At the r2SCAN+rVV10 level, Y4AuPTe2 (space group P2/m) shows an ε″ (interband, 0.5 eV) of 47, an ε″ (interband, 0.75 eV) of 28, an ε″ (interband, 1 eV) of 17, an ε″ (interband, 1.25 eV) of 11, an ε″ (interband, 1.5 eV) of 6.8 and an ε″ (interband, 2 eV) of 4.3.

At the PET-MAD-S 1.6 (machine-learned potential) level, Pb3Si3N8 (space group P-6) (-0.8% biaxial strain in the (0001) plane) shows a volume per atom of 14 Å³ per atom.

At the DD-RSH-CAM level, the point defect Sn_Zn in Zn2SnSiP4 (space group I-4, No. 82) (Wyck. 2a, frac. coords. 0 0 0) shows a (+1/+2) defect level above the top of the valence band of 1.56 eV, a (+1/+2) defect level below the bottom of the conduction band of 0.47 eV, a (0/+1) defect level above the top of the valence band of 1.64 eV and a (0/+1) defect level below the bottom of the conduction band of 0.39 eV.

According to r2SCAN, Cu2InGaTeS3 (space group P1, No. 1) has a magnetic moment per atom of 0.0 Bohr magnetons per atom.

At the r2SCAN level, BaAg2VSeS3 (space group P1) shows a shortest V–S distance of 2.20 Å, a shortest V–Se distance of 2.38 Å, a shortest Ag–S distance of 2.45 Å and a shortest Ba–S distance of 3.27 Å.

At the PBEsol level, La6As2Se3S (space group C2) (on the lattice of La6P2Se3S) shows a computed energy gap of 0.0 eV.

According to PBEsol, Au2NiGa (space group I4/mmm, No. 139) has an enthalpy of formation of -0.1 eV/atom.

At the r2SCAN level, HfZrMoPd (space group F-43m) shows an elastic shear modulus of 70.3 GPa, an E of 185 GPa, a Poisson's ratio ν of 0.31, a mass density of 10.8 g/cm3, a bulk modulus B of 164 GPa and an elastic anisotropy (universal index) of 0.07.

According to r2SCAN, Ni2RhP (space group Cmcm) has a maximum ρλ over the transport axes of 15.4 ×10⁻¹⁶ Ω m².

At the r2SCAN level, W2B (space group I4/mcm, No. 140) shows a W 5d electron count per atom (filled states) of 4.9, a centre of gravity of the occupied W 5d states with respect to the Fermi energy of -3.61 eV, a B 2p electron count per atom (filled states) of 2.6 and a centre of gravity of the occupied B 2p states with respect to the Fermi energy of -4.92 eV.

According to r2SCAN with HSE06 band edges, the point defect Sn_As in LiAsSe2 (space group Cc, No. 9) has a number of unpaired electrons (q = 0) of 1 and a number of unpaired electrons (q = -1) of 0.00.